First-principles data

Formula & Symmetry & Method & Result \\
\hline
NaTlUS3 & P2_1/m & r2SCAN+rVV10 & Tl 6s partial density of states at the Fermi level per eV per Tl atom 0.002; Tl 6p partial density of states at the Fermi level per eV per Tl atom 0.017; U 6d partial density of states at the Fermi level per eV per U atom 0.11; U 5f partial density of states at the Fermi level per eV per U atom 1.64; S 3p partial density of states at the Fermi level per eV per S atom 0.039 \\
Rh2SiAs & Pmc2_1 & r2SCAN & Rh 4d partial density of states at the Fermi level per eV per Rh atom 0.16; Si 3p partial density of states at the Fermi level per eV per Si atom 0.10; As 4s partial density of states at the Fermi level per eV per As atom 0.024; As 4p partial density of states at the Fermi level per eV per As atom 0.12 \\
MgCu2In & P6_3/mmc & r2SCAN & Cu 3d partial density of states at the Fermi level per eV per Cu atom 0.071; In 5s partial density of states at the Fermi level per eV per In atom 0.060; In 5p partial density of states at the Fermi level per eV per In atom 0.50 \\
LaMgSi & C2/m & r2SCAN & La 5d partial density of states at the Fermi level per eV per La atom 0.81; La 4f partial density of states at the Fermi level per eV per La atom 0.037; Si 3p partial density of states at the Fermi level per eV per Si atom 0.13 \\
SrAu5Sb2 & Immm & r2SCAN & Sr 4d partial density of states at the Fermi level per eV per Sr atom 0.26; Au 5d partial density of states at the Fermi level per eV per Au atom 0.096; Sb 5s partial density of states at the Fermi level per eV per Sb atom 0.055; Sb 5p partial density of states at the Fermi level per eV per Sb atom 0.51 \\
Zr3NiPdAuZn3 & P-6 & r2SCAN & Zr 4d partial density of states at the Fermi level per eV per Zr atom 1.11; Ni 3d partial density of states at the Fermi level per eV per Ni atom 0.48; Pd 4d partial density of states at the Fermi level per eV per Pd atom 0.13; Au 5d partial density of states at the Fermi level per eV per Au atom 0.077; Zn 3d partial density of states at the Fermi level per eV per Zn atom 0.010 \\
BaScAu & P4/nmm & r2SCAN & Ba 5d partial density of states at the Fermi level per eV per Ba atom 1.50; Sc 3d partial density of states at the Fermi level per eV per Sc atom 1.26; Au 5d partial density of states at the Fermi level per eV per Au atom 0.059 \\
Sr3Pd2P4 & C2/m & r2SCAN & Sr 4d partial density of states at the Fermi level per eV per Sr atom 0.23; Pd 4d partial density of states at the Fermi level per eV per Pd atom 0.30; P 3p partial density of states at the Fermi level per eV per P atom 0.41 \\
Hf4AlP & I422 & r2SCAN & Hf 5d partial density of states at the Fermi level per eV per Hf atom 0.42; Al 3p partial density of states at the Fermi level per eV per Al atom 0.13; P 3p partial density of states at the Fermi level per eV per P atom 0.037 \\
Ca3NiSb3 & C2/m & r2SCAN+rVV10 & Ca 3d partial density of states at the Fermi level per eV per Ca atom 0.22; Ni 3d partial density of states at the Fermi level per eV per Ni atom 0.61; Sb 5s partial density of states at the Fermi level per eV per Sb atom 0.023; Sb 5p partial density of states at the Fermi level per eV per Sb atom 0.39 \\
Ca2RhIrN2 & Pmmm & r2SCAN & Ca 3d partial density of states at the Fermi level per eV per Ca atom 0.15; Rh 4d partial density of states at the Fermi level per eV per Rh atom 0.70; Ir 5d partial density of states at the Fermi level per eV per Ir atom 0.62; N 2p partial density of states at the Fermi level per eV per N atom 0.25 \\
Sc6Mg2O & Fm-3m & r2SCAN & Sc 3d partial density of states at the Fermi level per eV per Sc atom 1.09; O 2p partial density of states at the Fermi level per eV per O atom 0.053 \\
ordered Hf0.75Zr0.25V2 & P3m1 & r2SCAN & Hf 5d partial density of states at the Fermi level per eV per Hf atom 1.28; Zr 4d partial density of states at the Fermi level per eV per Zr atom 1.09; V 3d partial density of states at the Fermi level per eV per V atom 1.02 \\
SrAg4Au & F-43m & r2SCAN & Sr 4d partial density of states at the Fermi level per eV per Sr atom 0.50; Ag 4d partial density of states at the Fermi level per eV per Ag atom 0.052; Au 5d partial density of states at the Fermi level per eV per Au atom 0.031 \\
Y2In3Al3 & Pmmm & r2SCAN & Y 4d partial density of states at the Fermi level per eV per Y atom 0.49; In 5s partial density of states at the Fermi level per eV per In atom 0.092; In 5p partial density of states at the Fermi level per eV per In atom 0.22; Al 3p partial density of states at the Fermi level per eV per Al atom 0.23 \\
BaMnAgP & P4/nmm & r2SCAN & Ba 5d partial density of states at the Fermi level per eV per Ba atom 0.44; Mn 3d partial density of states at the Fermi level per eV per Mn atom 0.43; Ag 4d partial density of states at the Fermi level per eV per Ag atom 0.013; P 3p partial density of states at the Fermi level per eV per P atom 0.042 \\
Zr5Ge3P & P63/mcm & r2SCAN & Zr 4d partial density of states at the Fermi level per eV per Zr atom 0.56; Ge 4s partial density of states at the Fermi level per eV per Ge atom 0.005; Ge 4p partial density of states at the Fermi level per eV per Ge atom 0.086; P 3p partial density of states at the Fermi level per eV per P atom 0.19 \\
Y4GaC2S & P-6m2 & r2SCAN & Y 4d partial density of states at the Fermi level per eV per Y atom 0.41; Ga 4s partial density of states at the Fermi level per eV per Ga atom 0.043; Ga 4p partial density of states at the Fermi level per eV per Ga atom 2.05; C 2p partial density of states at the Fermi level per eV per C atom 0.18; S 3p partial density of states at the Fermi level per eV per S atom 0.012 \\
Ni3Bi2 & Ibam & r2SCAN & Ni 3d partial density of states at the Fermi level per eV per Ni atom 1.05; Bi 6s partial density of states at the Fermi level per eV per Bi atom 0.027; Bi 6p partial density of states at the Fermi level per eV per Bi atom 0.51 \\
Ca3Ag5Al6 & Pmmn & r2SCAN & Ca 3d partial density of states at the Fermi level per eV per Ca atom 0.41; Ag 4d partial density of states at the Fermi level per eV per Ag atom 0.058; Al 3p partial density of states at the Fermi level per eV per Al atom 0.45 \\
Rh2PdInB & P4/mmm & r2SCAN & Rh 4d partial density of states at the Fermi level per eV per Rh atom 0.16; Pd 4d partial density of states at the Fermi level per eV per Pd atom 0.076; In 5s partial density of states at the Fermi level per eV per In atom 0.00; In 5p partial density of states at the Fermi level per eV per In atom 0.059; B 2p partial density of states at the Fermi level per eV per B atom 0.029 \\
YNi2RhGa4 & R-3m & r2SCAN & Y 4d partial density of states at the Fermi level per eV per Y atom 0.61; Ni 3d partial density of states at the Fermi level per eV per Ni atom 0.49; Rh 4d partial density of states at the Fermi level per eV per Rh atom 0.44; Ga 4s partial density of states at the Fermi level per eV per Ga atom 0.042; Ga 4p partial density of states at the Fermi level per eV per Ga atom 0.23 \\
Ba8PdPt3 & R-3m & r2SCAN+rVV10 & Ba 5d partial density of states at the Fermi level per eV per Ba atom 0.43; Pd 4d partial density of states at the Fermi level per eV per Pd atom 0.021; Pt 5d partial density of states at the Fermi level per eV per Pt atom 0.026 \\
Y3MgAu4 & R-3m & r2SCAN & Y 4d partial density of states at the Fermi level per eV per Y atom 0.67; Au 5d partial density of states at the Fermi level per eV per Au atom 0.067 \\